formula; symmetry; case; functional; volume per atom [Å3/atom]
TiMoSe₂Te₂; P3m1, no. 156; +0.8% (0001) biaxial strain; rev-vdW-DF2; 23.8